Crystal & Symmetry & Theory & Remark & Result \\
\hline
SSeTa & P$\bar{6}$m2 & PBE+D3(BJ) & - & conventional cell volume 241.7 Å³; number of atoms in the cell 12 \\
ordered BiGa$_{0.5}$Al$_{0.5}$Sb$_{2}$ & I$\bar{4}$2m & r2SCAN & - & conventional cell volume (16 atoms) 575.2 Å³ \\
O$_{6}$RuSr$_{2}$Zr & C2/m & SevenNet-0 (machine-learned potential) & - & conventional cell volume 269.3 Å³; number of formula units Z 2 \\
triclinic AgAlSnTe$_3$S & #1 & PBEsol & - & conventional cell volume (7 atoms) 209.9 Å³; volume per atom 29.99 Å³ \\
Cl$_{3}$LiZn & Cmc2$_{1}$ & r2SCAN+rVV10 & - & conventional cell volume (20 atoms) 425.6 Å³; volume per atom 21.28 Å³ \\
C15 HfZn$_{2}$ & - & r2SCAN & - & conventional cell volume (Z = 8) 386.9 Å³; volume per atom 16.12 Å³ \\
Cd$_{2}$SSe & P3m1 & LDA & - & conventional cell volume 102.9 Å³; number of formula units Z 1 \\
CaCd$_{2}$P$_{2}$ & P$\bar{3}$m1 & r2SCAN & - & conventional cell volume 112.1 Å³; number of formula units Z 1 \\
O$_{6}$Sn$_{3}$Ti & P4/mmm & SevenNet-l3i5 (machine-learned potential) & - & conventional cell volume (Z = 1) 131.0 Å³ \\
Ru2CuAl3 & Amm2 & PET-OMat-S (machine-learned potential) & doubtful: it relaxed to a cell whose proportions differ from the given one's by over 8% & conventional cell volume (12 atoms) 165.9 Å³; volume per atom 13.83 Å³ \\
CoCsFeO$_{4}$ & I$\bar{4}$ & HSE06 & - & conventional cell volume (14 atoms) 278.5 Å³; volume per atom 19.89 Å³ \\
Li & Fm-3m & PBEsol & - & conventional cell volume 80.19 Å³; number of atoms in the cell 4 \\
B$_{2}$C$_{2}$Y & I4/mcm & OFR2 & - & conventional cell volume (20 atoms) 203.4 Å³ \\
Hf2Ti3N5 & I4/mmm & PBEsol & - & conventional cell volume 204.7 Å³; number of formula units Z 2; volume per atom 10.24 Å³ \\
MoNbW$_{2}$ & F$\bar{4}$3m & HSE06 & - & conventional cell volume 257.9 Å³; number of atoms in the cell 16 \\
ordered Ba$_{0.5}$Sr$_{0.5}$TiO$_{3}$ & R3m & PBEsol & - & conventional cell volume (hexagonal axes, 30 atoms) 368.0 Å³; volume per atom 12.27 Å³ \\